At the r2SCAN meta-GGA level, Ca4AuSnN2 (space group Amm2, No. 38) shows a convex hull distance ΔE_hull of 37 meV atom⁻¹, a cohesive energy of 3.95 eV/atom, a density of states at the Fermi level of 0.21 per eV per atom, an unrenormalised electronic heat capacity coefficient of 4.00 mJ/(mol K²), a density of 4.99 g/cm3 and a heat of formation with spin-orbit effects included of -0.877 eV/atom.

At the r2SCAN meta-GGA level, Cu2Al3 with Co on 4 of 8 Cu sites and Zn on 4 of 12 Al sites (remark: it fails the test of stability) shows a reaction volume change ΔV/V_0 (elements → compound) of 0.743 %, a formation energy relative to the pure elements of -0.224 eV/atom and an energy relative to the lowest-energy decomposition products of 0.101 eV/atom.

At the r2SCAN+rVV10 level, KLiS5 (space group P-1) shows a convex hull distance ΔE_hull of 72 meV atom⁻¹, a cohesive energy of 3.17 eV/atom, a density of states at the Fermi level of 0.08 per eV per atom, an unrenormalised electronic heat capacity coefficient of 1.33 mJ/(mol K²) and a density of 2.13 g/cm3.

According to r2SCAN meta-GGA, Rh5Pt4Zn (space group Pmmm, No. 47) has a convex hull distance ΔE_hull of 76 meV atom⁻¹, a cohesive energy of 5.22 eV/atom, a density of states at the Fermi level of 1.48 per eV per atom, an unrenormalised electronic heat capacity coefficient of 34.9 mJ/(mol K²), a density of 15.77 g/cm3 and a heat of formation with spin-orbit effects included of -0.089 eV/atom.

At the PBEsol+DMFT level, the (010) surface of Y3CoTe (space group P21/m) (3.9 Å film) shows an electronic specific heat coefficient of 12.920 mJ/(mol K²).

According to r2SCAN meta-GGA, ScCo4Zn (space group F-43m, No. 216) has a convex hull distance ΔE_hull of 12 meV atom⁻¹, a cohesive energy of 4.23 eV/atom, a density of states at the Fermi level of 0.98 per eV per atom, an unrenormalised electronic heat capacity coefficient of 13.86 mJ/(mol K²) and a density of 7.44 g/cm3.

According to PBEsol+DMFT, CoRhAu (space group P4/nmm, No. 129) has an electronic specific heat coefficient of 23.703 mJ/(mol K²).

At the PBEsol+DMFT level, CuNiAlB2 (space group Cmmm, No. 65) (1 + 1 superlattice) shows an electronic specific heat coefficient of 2.745 mJ/(mol K²).

At the r2SCAN meta-GGA level, Mg3NBi (space group Pm-3m) shows a lowest optical phonon frequency at Γ (imaginary shown as negative) of 141.8 1/cm, an average linear CTE at 300 K of 14.05 ppm/°C, a Grüneisen constant γ at 300 K of 1.608, a Cp (300 K) of 111.60 J/(mol K) and an entropy at 298.15 K of 132.55 J/(mol K).

According to r2SCAN+rVV10, La5GeS5 (space group C2/m, No. 12) has a convex hull distance ΔE_hull of 80 meV atom⁻¹, a cohesive energy of 5.87 eV/atom, a density of states at the Fermi level of 0.25 per eV per atom, an unrenormalised electronic heat capacity coefficient of 6.4 mJ/(mol K²) and a density of 4.87 g/cm3.

At the r2SCAN+rVV10 level, Ag2SiTe4 (space group I-42m) shows a convex hull distance ΔE_hull of 95 meV atom⁻¹, a cohesive energy of 3.00 eV/atom, a density of states at the Fermi level of 0.66 per eV per atom, an unrenormalised electronic heat capacity coefficient of 10.78 mJ/(mol K²), a density of 5.97 g/cm3 and a heat of formation with spin-orbit effects included of 0.018 eV/atom.

According to PBEsol+DMFT, a (100) slab of VTaC2 (space group C2/m, No. 12) (6.5 Å film) has an electronic specific heat coefficient of 5.048 mJ/(mol K²).

According to r2SCAN meta-GGA, AgAuTeS3 (space group P21/m, No. 11) has a heat capacity at constant volume (50 K) of 54.0 J/(mol K), a heat capacity at constant volume (100 K) of 91.8 J/(mol K), a heat capacity at constant volume (200 K) of 127.2 J/(mol K), a heat capacity at constant volume (298 K) of 138.6 J/(mol K), a heat capacity at constant volume (600 K) of 147.0 J/(mol K) and a heat capacity at constant volume (1000 K) of 148.8 J/(mol K).

At the r2SCAN meta-GGA level, La2Pd3GaAs4 (space group P-4m2, No. 115) shows a convex hull distance ΔE_hull of 133 meV atom⁻¹, a cohesive energy of 4.35 eV/atom, a density of states at the Fermi level of 0.47 per eV per atom, an unrenormalised electronic heat capacity coefficient of 11.1 mJ/(mol K²) and a density of 7.95 g/cm3.

At the PBEsol+DMFT level, Co4Ni3Cu (space group P2/m, No. 10) (on the lattice of Co4Ni3Ag) shows an electronic specific heat coefficient of 197.12 mJ/(mol K²).

According to r2SCAN meta-GGA, PrPtAl (space group Pnma, No. 62) has a phonon entropy at 50 K of 17.4 J/(mol K), a phonon entropy at 100 K of 46.2 J/(mol K), a phonon entropy at 200 K of 88.2 J/(mol K), a phonon entropy at 298 K of 115.8 J/(mol K), a phonon entropy at 600 K of 166.8 J/(mol K) and a phonon entropy at 1000 K of 204.9 J/(mol K).